First-principles data

formula; space group; functional; elastic constant C33 [GPa]; elastic constant C44 [GPa]; elastic constant C66 [GPa]
CuInTe2; I-42d; revPBE; 54.1; 25.4; 25.9